Computed values

AgBe3Cu4 [P4/mmm, no. 123] was studied in a learned potential, harmonic, at constant volume, without any electrons' part, on a structure that the potential relaxed and DFT didn't, where its constant-volume heat capacity C_V at 298 K (MLIP, harmonic approximation) equals 172.8 J/(mol K).

Within PBEsol+DMFT, CaGaRh2Si [I4mm, no. 107] (under 10 GPa) is found to have an electronic heat capacity coefficient of 4.475 mJ/(mol K²).

Within DFT-r2SCAN, P7Ru12Zr2 [P-6, no. 174] is found to have a formation energy relative to the convex hull of 0.0 meV per atom, a cohesive energy of 6.06 eV atom⁻¹, an electronic density of states at the Fermi level N(E_F) of 0.13 per eV per atom, a band-structure Sommerfeld coefficient γ_band of 6.5 mJ/(mol K²) and a density of 9.22 g/cm³.

Within DFT-r2SCAN, Pt2Sc2Zn [P4/mbm, no. 127] is found to have a formation energy relative to the convex hull of 109 meV per atom, a cohesive energy of 5.21 eV atom⁻¹, an electronic density of states at the Fermi level N(E_F) of 0.69 per eV per atom, a band-structure Sommerfeld coefficient γ_band of 8.10 mJ/(mol K²), a density of 9.95 g/cm³ and a formation energy with SOC of -1.007 eV atom⁻¹.